First-principles data

compound, symmetry, system, functional, result, expt.
CuRhTi, No. 15, -, HISS, lowest optical phonon at the zone centre (negative if imaginary) 67.68 cm⁻¹, -
KHg2F5, Immm, -, PET-MAD-S 1.6 (machine-learned potential), lowest optical phonon at the zone centre (negative if imaginary) -41.57 cm⁻¹, -
CaCuPtSi2, No. 119, -, hybrid DFT (HSE06), lowest optical phonon at the zone centre (negative if imaginary) 93.38 cm⁻¹, -
In4NP2Sb, No. 156, -, PET-MAD-S 1.6 (machine-learned potential), lowest optical phonon at the zone centre (negative if imaginary) 31.14 cm⁻¹, -
In3GaNAs3, Amm2, -, DFT (r2SCAN), lowest optical phonon at the zone centre (negative if imaginary) -102.0 cm⁻¹, -
CaCrGe2Ir, No. 119, -, SevenNet-l3i5 (machine-learned potential), lowest optical phonon at the zone centre (negative if imaginary) 101.9 cm⁻¹, -
Hf2ZrMoC4, Pmmm, -, PET-OMat-S (machine-learned potential), lowest optical phonon at the zone centre (negative if imaginary) 98.70 cm⁻¹, -
Be4Te3O, P-43m, -, AM05, lowest optical phonon at the zone centre (negative if imaginary) 98.54 cm⁻¹, -
PSiW2, No. 99, -, hybrid DFT (HSE06), lowest optical phonon at the zone centre (negative if imaginary) 162.3 cm⁻¹, -
CdP4STl4, No. 160, constrained to the CdIn4P4S lattice, DFT (PBEsol), lowest optical phonon at the zone centre (negative if imaginary) 23.21 cm⁻¹, -
Al2InN5Sc2, No. 166, -, PET-MAD-S 1.6 (machine-learned potential), lowest optical phonon at the zone centre (negative if imaginary) 105.9 cm⁻¹; mean lattice thermal conductivity at 300 K 10.43 W/(m K); lattice thermal conductivity across the c axis at 300 K 11.28 W/(m K); lattice thermal conductivity along the c axis at 300 K 8.715 W/(m K); mean lattice thermal conductivity at 300 K with a single isotope of each element 10.43 W/(m K), -
MgSSe4Zn4, No. 160, -, DFT (PBEsol), lowest optical phonon at the zone centre (negative if imaginary) 32.87 cm⁻¹; mean electronic relative permittivity 6.595; long-wavelength refractive index (mean over directions) 2.568; birefringence (extraordinary less ordinary index) -0.037, -
GaNV2, No. 166, -, PET-OMat-S (machine-learned potential), lowest optical phonon at the zone centre (negative if imaginary) 117.7 cm⁻¹, -
ScZr3C, Pm-3m, -, DFT-LDA, lowest optical phonon at the zone centre (negative if imaginary) 139.7 cm⁻¹, -
Al2As3In2P, No. 160, -, DFT (PBEsol), lowest optical phonon at the zone centre (negative if imaginary) 36.40 cm⁻¹; mean lattice thermal conductivity at 300 K 13.01 W/(m K); lattice thermal conductivity across the c axis at 300 K 15.63 W/(m K); mean lattice thermal conductivity at 300 K with a single isotope of each element 13.02 W/(m K), -
rutile GeO2, -, sheared by +3% between the [001] and [100] axes, MACE-MPA-0 (machine-learned potential), lowest optical phonon at the zone centre (negative if imaginary) 158.9 cm⁻¹, -
Mo3V, No. 225, -, DFT-LDA, lowest optical phonon at the zone centre (negative if imaginary) 226.5 cm⁻¹, -
anatase HfO2, No. 141, uniaxial [001] strain of +2%, DFT (PBEsol), lowest optical phonon at the zone centre (negative if imaginary) 115.5 cm⁻¹; mean lattice thermal conductivity at 300 K 15.73 W/(m K); lattice thermal conductivity across the c axis at 300 K 19.30 W/(m K); lattice thermal conductivity along the c axis at 300 K 8.596 W/(m K); mean lattice thermal conductivity at 300 K with a single isotope of each element 15.79 W/(m K), "unstrained HfO2 (phase not stated): thermal conductivity = 1.14 W/(m K) (298 to 698 K), thermal conductivity = 1.7 W/(m K) (typical insulator ceramic)"
Mo2IrSi3, P4/mmm, "+3% biaxial strain in the (110) plane, other dimensions held", DFT (r2SCAN), lowest optical phonon at the zone centre (negative if imaginary) -29.24 cm⁻¹, -
HfO4Si, No. 141, at 20 GPa, DFT (PBEsol), lowest optical phonon at the zone centre (negative if imaginary) -27.49 cm⁻¹, -
Nb3Se, Pm-3n, -, hybrid DFT (HSE06), lowest optical phonon at the zone centre (negative if imaginary) 114.8 cm⁻¹, -
AgIn3La2, No. 156, at 1.5 GPa, hybrid DFT (HSE06), lowest optical phonon at the zone centre (negative if imaginary) 77.91 cm⁻¹, -
Al8Ge, No. 139, -, DFT (PBEsol), lowest optical phonon at the zone centre (negative if imaginary) 87.03 cm⁻¹, -
BeCd2MgS4, No. 6, -, DFT (PBEsol), lowest optical phonon at the zone centre (negative if imaginary) 38.44 cm⁻¹; mean electronic relative permittivity 5.462; long-wavelength refractive index (mean over directions) 2.337, -
Al3Cu3MoNb, No. 99, -, PET-OMAD-S (machine-learned potential), lowest optical phonon at the zone centre (negative if imaginary) 94.14 cm⁻¹, -
CsClF6, R-3, -1.6% biaxial strain in the (0001) plane, DFT (PBEsol), lowest optical phonon at the zone centre (negative if imaginary) 50.93 cm⁻¹; mean electronic relative permittivity 2.478; long-wavelength refractive index (mean over directions) 1.574; birefringence (extraordinary less ordinary index) 0.014, -
Ga5Hf3, No. 47, -, DFT (PBEsol), lowest optical phonon at the zone centre (negative if imaginary) 85.51 cm⁻¹, -
Cu3RbSe2, No. 164, -, DFT (PBEsol), lowest optical phonon at the zone centre (negative if imaginary) 65.52 cm⁻¹; mean electronic relative permittivity 6.016; mean lattice thermal conductivity at 300 K 1.037 W/(m K); lattice thermal conductivity across the c axis at 300 K 1.181 W/(m K); lattice thermal conductivity along the c axis at 300 K 0.750 W/(m K); mean lattice thermal conductivity at 300 K with a single isotope of each element 1.040 W/(m K), -
Ce2O2Se, No. 164, constrained to the Yb2O2Se lattice, DFT (PBEsol), lowest optical phonon at the zone centre (negative if imaginary) 122.9 cm⁻¹, -
Cd4SSeTe2, R3m, +1% biaxial strain in the (0001) plane, hybrid DFT (HSE06), lowest optical phonon at the zone centre (negative if imaginary) 26.33 cm⁻¹, -
AlC2Mo4Zn, No. 187, -, DFT (PBEsol), lowest optical phonon at the zone centre (negative if imaginary) 76.90 cm⁻¹; resistivity from phonons at 300 K (in the basal plane) 13.29 μΩ cm; resistivity from phonons at 300 K (along c) 57.12 μΩ cm; electron-phonon coupling constant λ 0.343; electrons' mean free path at 300 K 7.000 nm, -
F3HLi4, No. 221, -, r²SCAN+D4, lowest optical phonon at the zone centre (negative if imaginary) 248.4 cm⁻¹; mean electronic relative permittivity 2.228; long-wavelength refractive index (mean over directions) 1.493; birefringence (extraordinary less ordinary index) 0.000, -